{"compound": "gallium aluminum phosphide (GaAlP2)", "space_group": "No. 156", "method": "GFN1-xTB (tight binding)", "volume of the unit cell [Å³]": 87.72, "number of formula units Z": 1, "volume per atom [Å³]": 21.93}
{"compound": "iridium boride (IrB)", "space_group": "No. 187", "method": "SOGGA", "volume of the unit cell [Å³]": 21.18, "number of formula units Z": 1}
{"compound": "Ge3 Pb4 Sn3", "space_group": "No. 44", "method": "LAK", "volume of the unit cell [Å³]": 734.9, "number of formula units Z": 2}
{"compound": "scandium silicide (Sc3Si)", "space_group": "No. 221", "method": "TPSS", "volume of the unit cell (Z = 1) [Å³]": 78.36}
{"compound": "rutile GeO2", "method": "r2SCAN+D3(BJ)-ATM", "volume of the unit cell (6 atoms) [Å³]": 55.55}
{"compound": "magnesium zirconium nitride (Mg2ZrN2)", "space_group": "No. 164", "method": "HSE06", "volume of the unit cell (Z = 1) [Å³]": 68.02}
{"compound": "Al-Cu compound Al3Cu2", "space_group": "No. 164", "method": "EAM (force field)", "volume of the unit cell (5 atoms) [Å³]": 79.78, "volume per atom [Å³]": 15.96}
{"compound": "NaTaPd6", "space_group": "Pmmn", "method": "r2SCAN", "volume of the unit cell [Å³]": 249.1, "number of atoms in the cell": 16}